First-principles data

crystal  space group  case  method  remark  result
orthorhombic TaNiP2  Pnma, #62  conduction electrons  r2SCAN+SOC  The undoped crystal's own electrons and holes change the coefficient by 10 μV/K or more up to 10²¹ per cm³ at 300 K, up to 10²¹ at 600 K and up to 10²¹ at 900 K, and the second set's often at heavier doping and lower temperature too. Those values, of which some even have their sign reversed, hang on the overlap, and on giving electrons and holes the same relaxation time. r2SCAN can close a real gap  thermoelectric power (TEP) at 600 K with doping of 1e+21 per cubic centimetre 4 μV K⁻¹
BaAgInSe3  P21/m  electrons  HSE06+SOC  -  thermoelectric power (TEP) at 600 K with doping of 1e+18 per cubic centimetre -373 μV K⁻¹; thermoelectric power (TEP) at 600 K with doping of 1e+19 per cubic centimetre -190 μV K⁻¹; thermoelectric power (TEP) at 600 K with doping of 1e+20 per cubic centimetre -90 μV K⁻¹
monoclinic Cu2Te2Se5  C2/m, #12  hole transport  r2SCAN+SOC  The undoped crystal's own electrons and holes change the coefficient by 10 μV/K or more up to 10²¹ per cm³ at 300 K, up to 10²¹ at 600 K and up to 10²¹ at 900 K, and the second set's often at heavier doping and lower temperature too. Those values hang on the overlap, and on giving electrons and holes the same relaxation time. r2SCAN can close a real gap  thermoelectric power (TEP) at 600 K with doping of 1e+18 per cubic centimetre 15 μV K⁻¹; thermoelectric power (TEP) at 600 K with doping of 1e+19 per cubic centimetre 16 μV K⁻¹; thermoelectric power (TEP) at 600 K with doping of 1e+20 per cubic centimetre 24 μV K⁻¹; thermoelectric power (TEP) at 600 K with doping of 1e+21 per cubic centimetre 52 μV K⁻¹
Sc2SiO4(CO3)  P-1  electrons  r2SCAN+SOC  -  thermoelectric power (TEP) at 600 K with doping of 1e+18 per cubic centimetre -768 μV K⁻¹; thermoelectric power (TEP) at 600 K with doping of 1e+19 per cubic centimetre -570 μV K⁻¹; thermoelectric power (TEP) at 600 K with doping of 1e+20 per cubic centimetre -371 μV K⁻¹; thermoelectric power (TEP) at 600 K with doping of 1e+21 per cubic centimetre -170 μV K⁻¹
La2Si2O7  P21/c  electrons  HSE06+SOC  -  thermoelectric power (TEP) at 600 K with doping of 1e+18 per cubic centimetre -512 μV K⁻¹; thermoelectric power (TEP) at 600 K with doping of 1e+19 per cubic centimetre -317 μV K⁻¹; thermoelectric power (TEP) at 600 K with doping of 1e+20 per cubic centimetre -141 μV K⁻¹; thermoelectric power (TEP) at 600 K with doping of 1e+21 per cubic centimetre -59 μV K⁻¹
monoclinic Ag4HgGe2S7  Cc, #9  conduction electrons  r2SCAN+SOC  -  thermoelectric power (TEP) at 600 K with doping of 1e+18 per cubic centimetre -362 μV K⁻¹; thermoelectric power (TEP) at 600 K with doping of 1e+19 per cubic centimetre -179 μV K⁻¹; thermoelectric power (TEP) at 600 K with doping of 1e+20 per cubic centimetre -59 μV K⁻¹
monoclinic Cd2Si2As3P  C2, #5  conduction electrons  HSE06+SOC  -  thermoelectric power (TEP) at 600 K with doping of 1e+18 per cubic centimetre -455 μV K⁻¹; thermoelectric power (TEP) at 600 K with doping of 1e+19 per cubic centimetre -276 μV K⁻¹; thermoelectric power (TEP) at 600 K with doping of 1e+20 per cubic centimetre -158 μV K⁻¹; thermoelectric power (TEP) at 600 K with doping of 1e+21 per cubic centimetre -82 μV K⁻¹
monoclinic TaS5  P21/m, #11  conduction electrons  r2SCAN+SOC  The undoped crystal's own electrons and holes change the coefficient by 10 μV/K or more up to 10²¹ per cm³ at 300 K, up to 10²¹ at 600 K and up to 10²¹ at 900 K, and the second set's often at heavier doping and lower temperature too. Those values hang on the overlap, and on giving electrons and holes the same relaxation time. r2SCAN can close a real gap. HSE06 gives these bands no gap  thermoelectric power (TEP) at 600 K with doping of 1e+18 per cubic centimetre -11 μV K⁻¹; thermoelectric power (TEP) at 600 K with doping of 1e+19 per cubic centimetre -11 μV K⁻¹; thermoelectric power (TEP) at 600 K with doping of 1e+20 per cubic centimetre -11 μV K⁻¹
tetragonal Mg2TiRh5B2  P4/mbm, #127  hole transport  HSE06+SOC  -  thermoelectric power (TEP) at 600 K with doping of 1e+18 per cubic centimetre 1 μV K⁻¹; thermoelectric power (TEP) at 600 K with doping of 1e+19 per cubic centimetre 1 μV K⁻¹; thermoelectric power (TEP) at 600 K with doping of 1e+20 per cubic centimetre 1 μV K⁻¹; thermoelectric power (TEP) at 600 K with doping of 1e+21 per cubic centimetre -1 μV K⁻¹
Pb3Zr2TiO9  Cm  holes  r2SCAN+SOC  -  thermoelectric power (TEP) at 600 K with doping of 1e+18 per cubic centimetre 612 μV K⁻¹; thermoelectric power (TEP) at 600 K with doping of 1e+19 per cubic centimetre 414 μV K⁻¹; thermoelectric power (TEP) at 600 K with doping of 1e+20 per cubic centimetre 222 μV K⁻¹; thermoelectric power (TEP) at 600 K with doping of 1e+21 per cubic centimetre 91 μV K⁻¹
monoclinic ZnSb2  P21/c, #14  hole transport  r2SCAN+SOC  The undoped crystal's own electrons and holes change the coefficient by 10 μV/K or more up to 10¹⁸ per cm³ at 600 K and up to 10¹⁹ at 900 K, and the second set's often at heavier doping and lower temperature too. Those values hang on the gap, and on giving electrons and holes the same relaxation time. r2SCAN usually makes a gap too narrow. HSE06 gives these bands a gap of 0.80 eV  thermoelectric power (TEP) at 600 K with doping of 1e+18 per cubic centimetre 470 μV K⁻¹; thermoelectric power (TEP) at 600 K with doping of 1e+19 per cubic centimetre 325 μV K⁻¹; thermoelectric power (TEP) at 600 K with doping of 1e+20 per cubic centimetre 140 μV K⁻¹; thermoelectric power (TEP) at 600 K with doping of 1e+21 per cubic centimetre 34 μV K⁻¹
orthorhombic BaSrMgAs2  Cmc21, #36  conduction electrons  r2SCAN+SOC  -  thermoelectric power (TEP) at 600 K with doping of 1e+18 per cubic centimetre -491 μV K⁻¹; thermoelectric power (TEP) at 600 K with doping of 1e+19 per cubic centimetre -296 μV K⁻¹; thermoelectric power (TEP) at 600 K with doping of 1e+20 per cubic centimetre -126 μV K⁻¹; thermoelectric power (TEP) at 600 K with doping of 1e+21 per cubic centimetre -63 μV K⁻¹